Formula & Symmetry & Case & Method & Remark & Result \\
\hline
ordered Mg0.5Cd0.5O & R-3m & mobile holes (h⁺) & r²SCAN + SOC & - & Seebeck coefficient at 900 K (doping 1e+18 per cm³) 894 μV/K; Seebeck coefficient at 900 K (doping 1e+19 per cm³) 696 μV/K; Seebeck coefficient at 900 K (doping 1e+20 per cm³) 497 μV/K; Seebeck coefficient at 900 K (doping 1e+21 per cm³) 299 μV/K \\
MgNb2O6 & Pbcn & mobile holes (h⁺) & r²SCAN + SOC & - & Seebeck coefficient at 900 K (doping 1e+18 per cm³) 854 μV/K; Seebeck coefficient at 900 K (doping 1e+19 per cm³) 656 μV/K; Seebeck coefficient at 900 K (doping 1e+20 per cm³) 458 μV/K; Seebeck coefficient at 900 K (doping 1e+21 per cm³) 260 μV/K \\
In3SbS6 & P21/m & mobile holes (h⁺) & HSE06 + SOC & - & Seebeck coefficient at 900 K (doping 1e+18 per cm³) 747 μV/K; Seebeck coefficient at 900 K (doping 1e+19 per cm³) 548 μV/K; Seebeck coefficient at 900 K (doping 1e+20 per cm³) 351 μV/K; Seebeck coefficient at 900 K (doping 1e+21 per cm³) 159 μV/K \\
CaAu2SnS4 & I222 & electrons & r²SCAN + SOC & - & Seebeck coefficient at 900 K (doping 1e+18 per cm³) -552 μV/K; Seebeck coefficient at 900 K (doping 1e+19 per cm³) -356 μV/K; Seebeck coefficient at 900 K (doping 1e+20 per cm³) -172 μV/K; Seebeck coefficient at 900 K (doping 1e+21 per cm³) -55 μV/K \\
K2Mg(H2P2O7)2·2H2O & P-1 & conduction electrons & r²SCAN + SOC & - & Seebeck coefficient at 900 K (doping 1e+18 per cm³) -554 μV/K; Seebeck coefficient at 900 K (doping 1e+19 per cm³) -357 μV/K; Seebeck coefficient at 900 K (doping 1e+20 per cm³) -172 μV/K \\
InPSeS3 & P1 & mobile holes (h⁺) & HSE06 + SOC & - & Seebeck coefficient at 900 K (doping 1e+18 per cm³) 700 μV/K; Seebeck coefficient at 900 K (doping 1e+19 per cm³) 503 μV/K; Seebeck coefficient at 900 K (doping 1e+20 per cm³) 313 μV/K; Seebeck coefficient at 900 K (doping 1e+21 per cm³) 160 μV/K \\
CaAu2F12 & P-4m2 & electrons & r²SCAN + SOC & - & Seebeck coefficient at 900 K (doping 1e+18 per cm³) -768 μV/K; Seebeck coefficient at 900 K (doping 1e+19 per cm³) -569 μV/K; Seebeck coefficient at 900 K (doping 1e+20 per cm³) -372 μV/K; Seebeck coefficient at 900 K (doping 1e+21 per cm³) -183 μV/K \\
Rh2WO6 & P42/mnm & holes & r²SCAN + SOC & The undoped crystal's own electrons and holes change the coefficient by 10 μV/K or more up to 10²⁰ per cm³ at 300 K, up to 10²¹ at 600 K and up to 10²¹ at 900 K, and the second set's often at heavier doping and lower temperature too. Those values, of which some even have their sign reversed, hang on the gap, and on giving electrons and holes the same relaxation time. r2SCAN usually makes a gap too narrow. HSE06 gives these bands a gap of 1.21 eV & Seebeck coefficient at 900 K (doping 1e+18 per cm³) -69 μV/K; Seebeck coefficient at 900 K (doping 1e+19 per cm³) -67 μV/K; Seebeck coefficient at 900 K (doping 1e+20 per cm³) -48 μV/K; Seebeck coefficient at 900 K (doping 1e+21 per cm³) 102 μV/K \\
RbBe2(BO3)F2 & R32 & conduction electrons & HSE06 + SOC & - & Seebeck coefficient at 900 K (doping 1e+18 per cm³) -559 μV/K; Seebeck coefficient at 900 K (doping 1e+19 per cm³) -362 μV/K; Seebeck coefficient at 900 K (doping 1e+20 per cm³) -176 μV/K \\
BaTl2 & P63/mmc & mobile holes (h⁺) & r²SCAN + SOC & The undoped crystal's own electrons and holes change the coefficient by 10 μV/K or more up to 10²⁰ per cm³ at 300 K, up to 10²⁰ at 600 K and up to 10²¹ at 900 K, and the second set's often at heavier doping and lower temperature too. Those values, of which some even have their sign reversed, hang on the overlap, and on giving electrons and holes the same relaxation time. r2SCAN can close a real gap. HSE06 gives these bands no gap & Seebeck coefficient at 900 K (doping 1e+18 per cm³) -37 μV/K; Seebeck coefficient at 900 K (doping 1e+19 per cm³) -36 μV/K; Seebeck coefficient at 900 K (doping 1e+20 per cm³) -26 μV/K; Seebeck coefficient at 900 K (doping 1e+21 per cm³) 28 μV/K \\
Sr2Al2SiO7 & P21 & conduction electrons & HSE06 + SOC & - & Seebeck coefficient at 900 K (doping 1e+18 per cm³) -530 μV/K; Seebeck coefficient at 900 K (doping 1e+19 per cm³) -334 μV/K; Seebeck coefficient at 900 K (doping 1e+20 per cm³) -153 μV/K \\
AgCuAl2Te4 & I-4 & mobile holes (h⁺) & HSE06 + SOC & - & Seebeck coefficient at 900 K (doping 1e+18 per cm³) 637 μV/K; Seebeck coefficient at 900 K (doping 1e+19 per cm³) 440 μV/K; Seebeck coefficient at 900 K (doping 1e+20 per cm³) 251 μV/K; Seebeck coefficient at 900 K (doping 1e+21 per cm³) 102 μV/K \\
ordered Mg0.75Cd0.25Te & P-4m2 & conduction electrons & r²SCAN + SOC & - & Seebeck coefficient at 900 K (doping 1e+18 per cm³) -433 μV/K; Seebeck coefficient at 900 K (doping 1e+19 per cm³) -242 μV/K; Seebeck coefficient at 900 K (doping 1e+20 per cm³) -109 μV/K \\
CaC2-type BaO2 & - & conduction electrons & r²SCAN + SOC & - & Seebeck coefficient at 900 K (doping 1e+18 per cm³) -584 μV/K; Seebeck coefficient at 900 K (doping 1e+19 per cm³) -386 μV/K; Seebeck coefficient at 900 K (doping 1e+20 per cm³) -197 μV/K \\
half-Heusler VCoSn & - & conduction electrons & r²SCAN + SOC & The undoped crystal's own electrons and holes change the coefficient by 10 μV/K or more up to 10¹⁸ per cm³ at 600 K and up to 10¹⁹ at 900 K, and the second set's often at heavier doping and lower temperature too. Those values hang on the gap, and on giving electrons and holes the same relaxation time & Seebeck coefficient at 900 K (doping 1e+18 per cm³) -61 μV/K; Seebeck coefficient at 900 K (doping 1e+19 per cm³) -356 μV/K; Seebeck coefficient at 900 K (doping 1e+20 per cm³) -370 μV/K; Seebeck coefficient at 900 K (doping 1e+21 per cm³) -204 μV/K \\
KYHP3O10 & P-1 & mobile holes (h⁺) & r²SCAN + SOC & The holes are so heavy that they may hop rather than move in bands, which the calculation assumes & Seebeck coefficient at 900 K (doping 1e+18 per cm³) 772 μV/K; Seebeck coefficient at 900 K (doping 1e+19 per cm³) 574 μV/K; Seebeck coefficient at 900 K (doping 1e+20 per cm³) 375 μV/K; Seebeck coefficient at 900 K (doping 1e+21 per cm³) 176 μV/K \\
Na2ZnGeO4 & Pc & mobile holes (h⁺) & r²SCAN + SOC & The holes are so heavy that they may hop rather than move in bands, which the calculation assumes & Seebeck coefficient at 900 K (doping 1e+18 per cm³) 887 μV/K; Seebeck coefficient at 900 K (doping 1e+19 per cm³) 689 μV/K; Seebeck coefficient at 900 K (doping 1e+20 per cm³) 490 μV/K; Seebeck coefficient at 900 K (doping 1e+21 per cm³) 293 μV/K \\
PtP2O6 & Pmna & mobile holes (h⁺) & r²SCAN + SOC & The holes are so heavy that they may hop rather than move in bands, which the calculation assumes & Seebeck coefficient at 900 K (doping 1e+18 per cm³) 834 μV/K; Seebeck coefficient at 900 K (doping 1e+19 per cm³) 635 μV/K; Seebeck coefficient at 900 K (doping 1e+20 per cm³) 437 μV/K; Seebeck coefficient at 900 K (doping 1e+21 per cm³) 237 μV/K \\
ilmenite-type CdSnO3 & - & mobile holes (h⁺) & HSE06 + SOC & - & Seebeck coefficient at 900 K (doping 1e+18 per cm³) 923 μV/K; Seebeck coefficient at 900 K (doping 1e+19 per cm³) 725 μV/K; Seebeck coefficient at 900 K (doping 1e+20 per cm³) 527 μV/K; Seebeck coefficient at 900 K (doping 1e+21 per cm³) 329 μV/K \\
Sn2B2O5 & P1 & conduction electrons & HSE06 + SOC & - & Seebeck coefficient at 900 K (doping 1e+18 per cm³) -680 μV/K; Seebeck coefficient at 900 K (doping 1e+19 per cm³) -482 μV/K; Seebeck coefficient at 900 K (doping 1e+20 per cm³) -286 μV/K; Seebeck coefficient at 900 K (doping 1e+21 per cm³) -104 μV/K \\
layered perovskite La2Ti2O7 & P21 & mobile holes (h⁺) & HSE06 + SOC & The holes are so heavy that they may hop rather than move in bands, which the calculation assumes & Seebeck coefficient at 900 K (doping 1e+18 per cm³) 816 μV/K; Seebeck coefficient at 900 K (doping 1e+19 per cm³) 618 μV/K; Seebeck coefficient at 900 K (doping 1e+20 per cm³) 420 μV/K; Seebeck coefficient at 900 K (doping 1e+21 per cm³) 224 μV/K \\
BiSe2 & C2/m & conduction electrons & HSE06 + SOC & - & Seebeck coefficient at 900 K (doping 1e+18 per cm³) -117 μV/K; Seebeck coefficient at 900 K (doping 1e+19 per cm³) -242 μV/K; Seebeck coefficient at 900 K (doping 1e+20 per cm³) -143 μV/K \\
ZrSeS & P3m1 & holes & HSE06 + SOC & - & Seebeck coefficient at 900 K (doping 1e+18 per cm³) 634 μV/K; Seebeck coefficient at 900 K (doping 1e+19 per cm³) 458 μV/K; Seebeck coefficient at 900 K (doping 1e+20 per cm³) 268 μV/K; Seebeck coefficient at 900 K (doping 1e+21 per cm³) 112 μV/K \\
Na2HPO3 & P21/c & mobile holes (h⁺) & r²SCAN + SOC & The holes are so heavy that they may hop rather than move in bands, which the calculation assumes & Seebeck coefficient at 900 K (doping 1e+18 per cm³) 860 μV/K; Seebeck coefficient at 900 K (doping 1e+19 per cm³) 661 μV/K; Seebeck coefficient at 900 K (doping 1e+20 per cm³) 463 μV/K; Seebeck coefficient at 900 K (doping 1e+21 per cm³) 264 μV/K \\
Ba3P3N7 & P2/c & mobile holes (h⁺) & r²SCAN + SOC & - & Seebeck coefficient at 900 K (doping 1e+18 per cm³) 750 μV/K; Seebeck coefficient at 900 K (doping 1e+19 per cm³) 552 μV/K; Seebeck coefficient at 900 K (doping 1e+20 per cm³) 353 μV/K; Seebeck coefficient at 900 K (doping 1e+21 per cm³) 155 μV/K \\
Ag2BeSiSe4 & I-4 & holes & HSE06 + SOC & - & Seebeck coefficient at 900 K (doping 1e+18 per cm³) 774 μV/K; Seebeck coefficient at 900 K (doping 1e+19 per cm³) 576 μV/K; Seebeck coefficient at 900 K (doping 1e+20 per cm³) 379 μV/K; Seebeck coefficient at 900 K (doping 1e+21 per cm³) 188 μV/K \\
high-BaSi2O5 & - & mobile holes (h⁺) & r²SCAN + SOC & The holes are so heavy that they may hop rather than move in bands, which the calculation assumes & Seebeck coefficient at 900 K (doping 1e+18 per cm³) 830 μV/K; Seebeck coefficient at 900 K (doping 1e+19 per cm³) 631 μV/K; Seebeck coefficient at 900 K (doping 1e+20 per cm³) 434 μV/K; Seebeck coefficient at 900 K (doping 1e+21 per cm³) 241 μV/K \\
BaMgO2 & P4/nmm & electrons & r²SCAN + SOC & - & Seebeck coefficient at 900 K (doping 1e+18 per cm³) -566 μV/K; Seebeck coefficient at 900 K (doping 1e+19 per cm³) -369 μV/K; Seebeck coefficient at 900 K (doping 1e+20 per cm³) -183 μV/K \\
CuPS3 & P42/mnm & conduction electrons & r²SCAN + SOC & The undoped crystal's own electrons and holes change the coefficient by 10 μV/K or more up to 10¹⁸ per cm³ at 900 K, and the second set's often at heavier doping and lower temperature too. Those values hang on the gap, and on giving electrons and holes the same relaxation time. r2SCAN usually makes a gap too narrow & Seebeck coefficient at 900 K (doping 1e+18 per cm³) -704 μV/K; Seebeck coefficient at 900 K (doping 1e+19 per cm³) -573 μV/K; Seebeck coefficient at 900 K (doping 1e+20 per cm³) -375 μV/K; Seebeck coefficient at 900 K (doping 1e+21 per cm³) -175 μV/K \\
AgAuGa2Te4 & I-4 & mobile holes (h⁺) & HSE06 + SOC & - & Seebeck coefficient at 900 K (doping 1e+18 per cm³) 318 μV/K; Seebeck coefficient at 900 K (doping 1e+19 per cm³) 377 μV/K; Seebeck coefficient at 900 K (doping 1e+20 per cm³) 204 μV/K; Seebeck coefficient at 900 K (doping 1e+21 per cm³) 84 μV/K \\
BaIr4S8 & C2/m & mobile holes (h⁺) & r²SCAN + SOC & The undoped crystal's own electrons and holes change the coefficient by 10 μV/K or more up to 10¹⁹ per cm³ at 900 K, and the second set's often at heavier doping and lower temperature too. Those values hang on the gap, and on giving electrons and holes the same relaxation time. r2SCAN usually makes a gap too narrow. HSE06 gives these bands a gap of 1.61 eV & Seebeck coefficient at 900 K (doping 1e+18 per cm³) 201 μV/K; Seebeck coefficient at 900 K (doping 1e+19 per cm³) 567 μV/K; Seebeck coefficient at 900 K (doping 1e+20 per cm³) 395 μV/K; Seebeck coefficient at 900 K (doping 1e+21 per cm³) 203 μV/K \\
Na2UTeO7 & Ama2 & mobile holes (h⁺) & HSE06 + SOC & The holes are so heavy that they may hop rather than move in bands, which the calculation assumes & Seebeck coefficient at 900 K (doping 1e+18 per cm³) 810 μV/K; Seebeck coefficient at 900 K (doping 1e+19 per cm³) 612 μV/K; Seebeck coefficient at 900 K (doping 1e+20 per cm³) 413 μV/K; Seebeck coefficient at 900 K (doping 1e+21 per cm³) 212 μV/K \\